CuHfGe in I4/mmm, holes by HSE06 + SOC → 600 K Seebeck coefficient when doped to 1e+18 carriers per cubic centimeter -3 uV/K, 600 K Seebeck coefficient when doped to 1e+19 carriers per cubic centimeter -3 uV/K, 600 K Seebeck coefficient when doped to 1e+20 carriers per cubic centimeter -3 uV/K, 600 K Seebeck coefficient when doped to 1e+21 carriers per cubic centimeter -4 uV/K
rubidium aluminum sulfate in P3̄m1, holes by HSE06 + SOC → 600 K Seebeck coefficient when doped to 1e+18 carriers per cubic centimeter 841 uV/K, 600 K Seebeck coefficient when doped to 1e+19 carriers per cubic centimeter 643 uV/K, 600 K Seebeck coefficient when doped to 1e+20 carriers per cubic centimeter 444 uV/K, 600 K Seebeck coefficient when doped to 1e+21 carriers per cubic centimeter 245 uV/K
barium hypophosphite in Ccce, holes by r2SCAN + SOC → 600 K Seebeck coefficient when doped to 1e+18 carriers per cubic centimeter 693 uV/K, 600 K Seebeck coefficient when doped to 1e+19 carriers per cubic centimeter 495 uV/K, 600 K Seebeck coefficient when doped to 1e+20 carriers per cubic centimeter 298 uV/K, 600 K Seebeck coefficient when doped to 1e+21 carriers per cubic centimeter 119 uV/K
Sr2CuGaO3S in P4/nmm, holes by HSE06 + SOC → 600 K Seebeck coefficient when doped to 1e+18 carriers per cubic centimeter 654 uV/K, 600 K Seebeck coefficient when doped to 1e+19 carriers per cubic centimeter 456 uV/K, 600 K Seebeck coefficient when doped to 1e+20 carriers per cubic centimeter 257 uV/K, 600 K Seebeck coefficient when doped to 1e+21 carriers per cubic centimeter 72 uV/K
InZn₂AgS₄ in I4̄2m, electrons by r2SCAN + SOC → 600 K Seebeck coefficient when doped to 1e+18 carriers per cubic centimeter -363 uV/K, 600 K Seebeck coefficient when doped to 1e+19 carriers per cubic centimeter -178 uV/K, 600 K Seebeck coefficient when doped to 1e+20 carriers per cubic centimeter -57 uV/K
M-niobium pentoxide in I4/mmm, electrons by r2SCAN + SOC → 600 K Seebeck coefficient when doped to 1e+18 carriers per cubic centimeter -507 uV/K, 600 K Seebeck coefficient when doped to 1e+19 carriers per cubic centimeter -310 uV/K, 600 K Seebeck coefficient when doped to 1e+20 carriers per cubic centimeter -128 uV/K
GeSi₂O₆ in C2/c, electrons by HSE06 + SOC → 600 K Seebeck coefficient when doped to 1e+18 carriers per cubic centimeter -505 uV/K, 600 K Seebeck coefficient when doped to 1e+19 carriers per cubic centimeter -309 uV/K, 600 K Seebeck coefficient when doped to 1e+20 carriers per cubic centimeter -132 uV/K
Bi₃SbSe₆ in P2₁/m, electrons by r2SCAN + SOC (remark: The undoped crystal's own electrons and holes change the coefficient by 10 μV/K or more up to 10¹⁸ per cm³ at 600 K and up to 10¹⁹ at 900 K, and the second set's often at heavier doping and lower temperature too. Those values hang on the gap, and on giving electrons and holes the same relaxation time. r2SCAN usually makes a gap too narrow. HSE06 gives these bands a gap of 0.86 eV) → 600 K Seebeck coefficient when doped to 1e+18 carriers per cubic centimeter -515 uV/K, 600 K Seebeck coefficient when doped to 1e+19 carriers per cubic centimeter -341 uV/K, 600 K Seebeck coefficient when doped to 1e+20 carriers per cubic centimeter -156 uV/K, 600 K Seebeck coefficient when doped to 1e+21 carriers per cubic centimeter -49 uV/K
Sr2Bi2O5 in P21/m, holes by r2SCAN + SOC → 600 K Seebeck coefficient when doped to 1e+18 carriers per cubic centimeter 722 uV/K, 600 K Seebeck coefficient when doped to 1e+19 carriers per cubic centimeter 524 uV/K, 600 K Seebeck coefficient when doped to 1e+20 carriers per cubic centimeter 327 uV/K, 600 K Seebeck coefficient when doped to 1e+21 carriers per cubic centimeter 145 uV/K
GaBaGeH in P3m1, holes by r2SCAN + SOC (remark: The undoped crystal's own electrons and holes change the coefficient by 10 μV/K or more up to 10¹⁸ per cm³ at 600 K and up to 10¹⁹ at 900 K, and the second set's often at heavier doping and lower temperature too. Those values, of which some even have their sign reversed, hang on the gap, and on giving electrons and holes the same relaxation time. r2SCAN usually makes a gap too narrow. HSE06 gives these bands a gap of 0.81 eV) → 600 K Seebeck coefficient when doped to 1e+18 carriers per cubic centimeter 512 uV/K, 600 K Seebeck coefficient when doped to 1e+19 carriers per cubic centimeter 352 uV/K, 600 K Seebeck coefficient when doped to 1e+20 carriers per cubic centimeter 188 uV/K, 600 K Seebeck coefficient when doped to 1e+21 carriers per cubic centimeter 93 uV/K
In₃YS₆ in P2₁/m, electrons by HSE06 + SOC → 600 K Seebeck coefficient when doped to 1e+18 carriers per cubic centimeter -406 uV/K, 600 K Seebeck coefficient when doped to 1e+19 carriers per cubic centimeter -224 uV/K, 600 K Seebeck coefficient when doped to 1e+20 carriers per cubic centimeter -109 uV/K, 600 K Seebeck coefficient when doped to 1e+21 carriers per cubic centimeter -38 uV/K
SrMgS₂O₈ in R3̄, holes by HSE06 + SOC (remark: The holes are so heavy that they may hop rather than move in bands, which the calculation assumes) → 600 K Seebeck coefficient when doped to 1e+18 carriers per cubic centimeter 882 uV/K, 600 K Seebeck coefficient when doped to 1e+19 carriers per cubic centimeter 684 uV/K, 600 K Seebeck coefficient when doped to 1e+20 carriers per cubic centimeter 486 uV/K, 600 K Seebeck coefficient when doped to 1e+21 carriers per cubic centimeter 290 uV/K